Simulation summary

Calculations on BiMg3Al5Te9 (Pm) with r²SCAN+rVV10 yield a conventional cell volume of 563.9 Å³ and a number of atoms in the cell of 18. With BEEF-vdW, we obtain for orthorhombic tungsten ditelluride a conventional cell volume (Z = 4) of 334.9 Å³ and a volume per atom of 27.91 Å³. With PET-OMat-S (machine-learned potential), we obtain for Nb4WCN4 (R3m) a conventional cell volume (hexagonal axes, 30 atoms) of 331.3 Å³ and a volume per atom of 11.04 Å³. With DFT-PBEsol, we obtain for the Ni-Ru compound NiRu (R-3m) a conventional cell volume (hexagonal axes) of 72.19 Å³ and a number of atoms in the cell of 6. Calculations on CaHg2Sb2 (calcium mercury antimonide) (I4/mmm) with DFT-PBEsol (remark: doubtful) yield a conventional cell volume of 279.3 Å³ and a number of formula units Z of 2. With DFT-r2SCAN, we obtain for Sr4RuO6 (strontium ruthenium oxide) (R-3c) a conventional cell volume (hexagonal axes, Z = 6) of 976.1 Å³. With DFT-PBEsol, we obtain for SrAl2ZrO6 (strontium aluminum zirconium oxide) (R32) a conventional cell volume (hexagonal axes) of 305.6 Å³ and a number of formula units Z of 3. With vdW-DF3-opt2, we obtain for C15 YIr2 (Fd-3m) a conventional cell volume (Z = 8) of 427.7 Å³. Calculations on CsK5H4F2 (C2/m) with r²SCAN+D3(BJ)-ATM+SOC yield a conventional cell volume of 527.0 Å³ and a number of formula units Z of 2. With DFT (LDA), we obtain for BNH5Cl (Cmc2_1) a conventional cell volume (Z = 4) of 274.8 Å³. Calculations on hcp cadmium with vdW-DF-C09 yield a conventional cell volume of 40.83 Å³ and a number of atoms in the cell of 2. With vdW-DF-C09, we obtain for MgZnO2 (magnesium zinc oxide) (Pmmn) a conventional cell volume of 77.03 Å³, a number of formula units Z of 2 and a volume per atom of 9.628 Å³. With DFT-r2SCAN, we obtain for zinc selenide (ZnSe) (I-4m2) a conventional cell volume of 90.90 Å³ and a number of atoms in the cell of 4. Calculations on MgCu2-type CaAl2 with DFT-HSE06 yield a conventional cell volume of 510.7 Å³ and a number of atoms in the cell of 24. With DFT-r2SCAN, we obtain for B19 WIr (Pmma) a conventional cell volume of 59.48 Å³ and a number of formula units Z of 2. Calculations on copper metavanadate (CuV2O6) (P-1) with r²SCAN+U yield a conventional cell volume (Z = 1) of 110.4 Å³. Calculations on B33 HfPt with BEEF-vdW yield a conventional cell volume of 152.5 Å³ and a number of formula units Z of 4. Calculations on Y3TaSe7 (yttrium tantalum selenide) (Cmcm) with MACE-MPA-0 (machine-learned potential) yield a conventional cell volume of 1162 Å³ and a number of atoms in the cell of 44. Calculations on AgCu2Sn (P-6m2) with DFT-PBE yield a conventional cell volume of 73.85 Å³ and a number of formula units Z of 1. Calculations on Nb4PdPt3Ge4 (niobium palladium platinum germanide) (Pm) with HSEsol yield a conventional cell volume (Z = 1) of 185.9 Å³. With r²SCANh, we obtain for 4H-zinc sulfide a conventional cell volume of 156.7 Å³, a number of formula units Z of 4 and a volume per atom of 19.59 Å³. With DFT-PBEsol, we obtain for Cu4S3 (copper sulfide) (P6_3/m) a conventional cell volume of 260.5 Å³, a number of atoms in the cell of 14 and a volume per atom of 18.61 Å³. With r²SCAN+rVV10, we obtain for TlBr2F (C2/m) a conventional cell volume (Z = 4) of 468.8 Å³. With EAM (force field), we obtain for the Fe-Co-Pt compound Fe6Co5Pt (Pmmm) a conventional cell volume of 137.0 Å³ and a number of atoms in the cell of 12. With PET-MAD-S 1.6 (machine-learned potential), we obtain for Tl2Pb2CuO6 (I4/mmm) a conventional cell volume (22 atoms) of 326.2 Å³. Calculations on TiVC2 (P4/mmm) with DFT-PBEsol yield a conventional cell volume (Z = 1) of 37.08 Å³. With MACE-MPA-0 (machine-learned potential), we obtain for rock salt bismuth monoselenide a conventional cell volume of 231.2 Å³ and a number of formula units Z of 4. With PET-OMAD-S (machine-learned potential), we obtain for Li3Cl2I (I4/mmm) a conventional cell volume of 239.3 Å³ and a number of formula units Z of 2. Calculations on CrIn31P32 (Cmm2) with r²SCAN+rVV10 yield a conventional cell volume of 3238 Å³, a number of atoms in the cell of 128 and a volume per atom of 25.30 Å³. Calculations on thallium manganese chloride (TlMnCl3) (Pnma) with PET-OMat-S (machine-learned potential) yield a conventional cell volume (Z = 4) of 527.6 Å³. Calculations on Cr2Pt9Sb (chromium platinum antimonide) (P4/mmm) with DFT-r2SCAN yield a conventional cell volume (12 atoms) of 185.0 Å³. Calculations on magnesium metagermanate (MgGeO3) (Cm) with DFT-PBEsol yield a conventional cell volume (20 atoms) of 217.6 Å³.